Computed values

Task: estimate the r2SCAN+rVV10 result for Ba2Ag2AsP in P-6m2.
Answer: highest phonon frequency 257 cm-1, highest longitudinal phonon frequency at gamma 231 cm-1, mean phonon frequency 116 cm-1, Debye temperature of the mean phonon frequency 223 K, widest phonon gap 0 cm-1 and zero point energy 21.7 meV/atom

Q: What does r²SCAN give for Sc2GaSb in Cmcm?
A: The states at the Fermi level per eV per atom of its element (Sc 3d) is 0.60, the states at the Fermi level per eV per atom of its element (Ga 4s) is 0.006, the states at the Fermi level per eV per atom of its element (Ga 4p) is 0.18, the states at the Fermi level per eV per atom of its element (Sb 5s) is 0.001 and the states at the Fermi level per eV per atom of its element (Sb 5p) is 0.083.